## Y4Ti3GeO14 (space group R-3m, no. 166), self-trapped hole (STH)
r²SCAN results
energy gain of the trapped state over the delocalized state: 0.52 eV
level energy relative to the VBM (E − E_VBM): 1.61 eV
lattice distortion energy: 1.09 eV
hopping barrier: 0.27 eV

## V2O3(SeO3)2 (space group P21/c, no. 14), excess electron self-trapped as a small polaron
r2SCAN+rVV10 results
energy gain of the trapped state over the delocalized state: 0.43 eV
depth of the level below the bottom of the conduction band: 1.01 eV
lattice distortion energy: 0.58 eV
hopping barrier: 0.20 eV